compound; symmetry; case; theory; remark; result
Mg3ZnO4; I4/mmm; +3.6% biaxial strain in the (001) plane; rigid-ion Morse (force field); -; "strain energy per atom 21.21 meV per atom; average in-plane stress (tensile positive) 9.111 GPa"
zinc-blende InP; F-43m; +2% uniaxial strain along [111]; Vashishta (force field); -; "strain energy per atom 3.014 meV per atom; uniaxial normal stress (compression negative) 1.936 GPa"
Li3As; P6_3/mmc; uniaxial [0001] strain of +1%; PBEsol+D3(BJ); -; "strain energy per atom 0.369 meV per atom; uniaxial normal stress (compression negative) 1.085 GPa"
CdZnSSe; P3m1; -0.75% biaxial strain in the (0001) plane; PET-OMat-S (machine-learned potential); -; "strain energy per atom 0.800 meV per atom; average in-plane stress (tensile positive) -0.691 GPa"
zinc-blende AlP; F-43m; +2% biaxial strain in the (001) plane, other dimensions held; PBE; -; "strain energy per atom 9.172 meV per atom; average in-plane stress (tensile positive) 3.444 GPa"
AlBN2; P-4m2; +3% shear strain between [001] and [100]; PET-MAD-S 1.6+D3(BJ) (machine-learned potential); -; "strain energy per atom 5.142 meV per atom; τ 6.871 GPa"
rock-salt SrS; Fm-3m; +1.5% shear strain between [001] and [110]; CHGNet 0.3.0 (machine-learned potential); -; "strain energy per atom 0.221 meV per atom; τ 0.169 GPa"
ordered Al0.5Ga0.5VSe4; C2; biaxially strained by +1.5% in the (001) plane; PBE; doubtful: it includes the strain energy of another functional's geometry; strain energy per atom -5.598 meV per atom
2H-SiC; P63mc; -1% uniaxial strain along [1-100]; LDA; -; "strain energy per atom 1.591 meV per atom; uniaxial normal stress (compression negative) -4.941 GPa"
AlSb; -; biaxially strained by +1% in the (001) plane; PBE+SOC; -; "strain energy per atom 1.440 meV per atom; average in-plane stress (tensile positive) 0.761 GPa"
L12 Ir3Zr; Pm-3m; (001) biaxial strain, ε_∥ = +3%, ε_⊥ = 0; PET-OMAD-S (machine-learned potential); -; "strain energy per atom 47.39 meV per atom; average in-plane stress (tensile positive) 15.65 GPa"
w-BN; P63mc; +3% biaxial strain in the (0001) plane, other dimensions held; PBE+D3(BJ); -; "strain energy per atom 33.00 meV per atom; average in-plane stress (tensile positive) 27.91 GPa"
ordered In0.75Al0.25P; Amm2; uniaxial [010] strain of +1%; PET-MAD-S 1.6 (machine-learned potential); -; "strain energy per atom 0.662 meV per atom; uniaxial normal stress (compression negative) 0.878 GPa"
c-BP; -; uniaxially strained by +1.5% along [111], zero transverse strain; MACE-MPA-0 (machine-learned potential); -; "strain energy per atom 2.734 meV per atom; uniaxial normal stress (compression negative) 4.950 GPa"
otavite (CdCO3); -; biaxially strained by -2.4% in the (10-10) plane; PBE+D3; -; "strain energy per atom 5.448 meV per atom; average in-plane stress (tensile positive) -3.089 GPa"
calcite CaCO3; -; uniaxially strained by +3% along [0001], zero transverse strain; PET-OMAD-S (machine-learned potential); -; "strain energy per atom 2.786 meV per atom; uniaxial normal stress (compression negative) 2.393 GPa"
graphite (C); P63/mmc; -3% uniaxial strain along [11-20]; rev-vdW-DF2; -; "strain energy per atom 26.42 meV per atom; uniaxial normal stress (compression negative) -32.87 GPa"
normal spinel Al2MgO4; -; biaxially strained by -1.5% in the (001) plane; rigid-ion Morse (force field); -; "strain energy per atom 2.832 meV per atom; average in-plane stress (tensile positive) -3.294 GPa"
anti-NiAs-type NbN; -; (0001) biaxial strain, ε_∥ = +1%, ε_⊥ = 0; PET-OMat-S (machine-learned potential); -; "strain energy per atom 5.133 meV per atom; average in-plane stress (tensile positive) 7.361 GPa"
WMoS4; P-6m2; +1.2% uniaxial strain along [0001]; GFN1-xTB (tight binding); doubtful: it relaxed to a cell whose proportions differ from the given one's by over 8%; "strain energy per atom 0.607 meV per atom; uniaxial normal stress (compression negative) 0.907 GPa"
SnSi3; R3m; +4.5% biaxial strain in the (0001) plane, other dimensions held; LDA; -; "strain energy per atom 48.66 meV per atom; average in-plane stress (tensile positive) 6.785 GPa"
ZrO2; P42/nmc; +2% uniaxial strain along [110]; PBEsol; -; "strain energy per atom 5.545 meV per atom; uniaxial normal stress (compression negative) 8.300 GPa"
hcp Ag; -; uniaxial [1-100] strain of +3%; EAM (force field); -; "strain energy per atom 4.617 meV per atom; uniaxial normal stress (compression negative) 2.848 GPa"
bcc Ta; -; biaxially strained by -0.5% in the (001) plane; CHGNet 0.3.0 (machine-learned potential); -; "strain energy per atom 0.315 meV per atom; average in-plane stress (tensile positive) -0.547 GPa"